* Cu6La4CaS10 (space group #2), negative charge carriers (e⁻): r2SCAN+SOC 900 K Seebeck coefficient when doped to 1e+18 carriers per cubic centimeter -769 uV/K, 900 K Seebeck coefficient when doped to 1e+19 carriers per cubic centimeter -571 uV/K, 900 K Seebeck coefficient when doped to 1e+20 carriers per cubic centimeter -373 uV/K, 900 K Seebeck coefficient when doped to 1e+21 carriers per cubic centimeter -181 uV/K
* Ag2GeS3 (space group #9), negative charge carriers (e⁻): HSE06+SOC 900 K Seebeck coefficient when doped to 1e+18 carriers per cubic centimeter -437 uV/K, 900 K Seebeck coefficient when doped to 1e+19 carriers per cubic centimeter -246 uV/K, 900 K Seebeck coefficient when doped to 1e+20 carriers per cubic centimeter -97 uV/K